| crystal | space group | system | lab value | method | remark | result |
|---|---|---|---|---|---|---|
| Eu₆SbO₁₂ | R3̄ | - | - | HSE06 hybrid DFT | - | calculated electronic band gap 0.0 eV |
| Bi3Al5O12 | Ia-3d | Al on Bi's site | - | r2SCAN with HSE06 band edges | further charges may be stable | (0/2−) transition level above the valence band 3.52 eV; (0/2−) transition level below the conduction band 0.84 eV |
| melt-quenched amorphous Zr₀.₆₅Ti₀.₃₅O₂ | - | - | - | r2SCAN+rVV10 | a learned potential made the glass | ε_∞ 5.01; total static dielectric constant 26.3 |
| MgZrTi3S8 | R-3m | - | - | r2SCAN meta-GGA | - | C11 136 GPa; C12 26.5 GPa; C13 25.6 GPa; C33 67.6 GPa; C44 25.0 GPa; C14 -6.6 GPa |
| Cu₄Nb₃WO₁₂ | Cm | - | - | r2SCAN meta-GGA | - | shear modulus G 21 GPa; modulus of elasticity in tension 58 GPa |
| Zr₂NiRuSb₂ | I4̄2d | - | - | r2SCAN meta-GGA | signs depend on the cell's orientation | electronic contribution to the Pockels coefficient r63 -0.54 pm/V; electronic contribution to the Pockels coefficient r41 -0.54 pm/V |
| Sr₂MgH₆ | P3̄m1 | - | - | r2SCAN meta-GGA | - | compression modulus 47 GPa |
| beta-carborundum | - | Al atom occupying a C lattice site | SiC (3C, F-43m): defect level above the valence band 260 meV, or 0.26 eV (for Al, shallow acceptor); SiC (β, F-43m): defect level above the valence band 200 meV (for Al, acceptor) | HSE06 hybrid DFT | further charges may be stable | (+/0) donor level above the valence band 1.36 eV; (+/0) donor level below the conduction band 0.87 eV; (0/−) acceptor level above the valence band 1.83 eV; (0/−) acceptor level below the conduction band 0.40 eV |